According to PBEsol+SOC, AgTi (space group Pmma) (remark: doubtful: the result may owe much to the strain of another method's geometry) has a largest local magnetic moment (spin contribution) of 0.818 Bohr magnetons.

According to DFT-PBEsol, Fe (space group Fm-3m) (+1% uniaxial strain along [111]) (remark: doubtful) has a largest local magnetic moment (spin contribution) of 0.430 Bohr magnetons and a strain energy E$_{s}$ of 1.705 meV per atom. In experiments on unstrained Fe (fcc, Fm-3m), the ordered moment is 0.7 μB (for Fe, metastable fcc phase).

According to DFT-HSE06, CrNa$_{2}$Se$_{4}$Ti (space group P2/m) has a largest local magnetic moment (spin contribution) of 3.204 Bohr magnetons.

According to HSEsol, corundum-type V2O3 (space group R-3c) (-3.6% biaxial strain in the (10-10) plane, other dimensions held) has a largest local magnetic moment (spin contribution) of 1.605 Bohr magnetons, a strain energy E$_{s}$ of 47.52 meV per atom and a direction-averaged in-plane stress σ$_{ip}$ (positive for tension) of -23.05 GPa. In the lab, unstrained V2O3 (R-3c) shows an ordered moment of 1.2 μB (for V).